Calculated properties

| formula | space group | system | functional | result |
|---|---|---|---|---|
| ZrNi2Be3 | P6/mmm | - | r2SCAN+rVV10 | lowest Drude plasma frequency in any crystal direction 3.71 eV; largest plasma energy ħω_p along any direction 6.47 eV; plasma energy along the a direction 3.71 eV; plasma energy along the b direction 3.71 eV; plasma frequency along the c axis 6.47 eV; root-mean-square Fermi speed ⟨v_F²⟩^(1/2) 4.31 10⁵ m/s |
| zinc-blende gallium arsenide | - | In(Ga)-B(Ga) complex | r²SCAN | lowest energy found at a separation of 5.67 Å relative to the nearest-neighbor pair (charge state 0) 0.05 eV |
| rhombohedral perovskite LaCuO3 | - | +1% equibiaxial strain in (0001) | LAK | theoretical VBM–CBM gap 0.0 eV |
| KLiWO4·H2O | Pbca | neutral H vacancy, site 8c at 0.25 0.64 0.47, H-rich | r²SCAN | E_f 3.1 eV |
| NaYZn2Ga2 | #164 | - | LDA | density of states within about 0.2 eV of the Fermi energy 0.293 states/eV per atom |
| CaAgIn | #62 | - | r²SCAN | ΔEf -0.5 eV per atom |
| hexagonal Mn3Sn | #194 | - | SevenNet-0 (machine-learned potential) | ΔEf 0.2 eV per atom |
| zinc-blende beryllium sulfide | - | - | PBEsol, with HSE06's band energies | acoustic phonon contribution to electron resistivity (to the nearest 5%) 20 %; momentum relaxation time τm of electrons 120 fs; mobility of electrons along the most favourable axis, calculated with full matrix elements 590 cm2/V·s; n-type Seebeck coefficient magnitude predicted by that model for 10¹⁸ carriers/cm³ 420 μV/K; conduction-band density-of-states mass from the HSE06 band structure 0.82 mₑ; ρ_acoustic/ρ_total for holes, to the nearest 5% 25 % |
| Ag3NbI2F6 | C2/m | - | r²SCAN | average electron effective mass 19.00 mₑ |
| Sc4FeGa12 | Im-3m | - | r²SCAN | K0 92 GPa |
| ZnGaPS | #160 | - | r²SCAN | elastic constant C11 155 GPa; elastic constant C12 50.8 GPa; elastic constant C13 41.0 GPa; elastic constant C33 164 GPa; elastic constant C44 40.0 GPa; elastic constant C14 -14.2 GPa |
| SrPt2Cu3 | P6/mmm | on the lattice of SrPt2Au3 | SevenNet-l3i5 (machine-learned potential) | wavenumber of the lowest-lying optical phonon at the Brillouin zone centre (negative if imaginary) 26.66 cm-1 |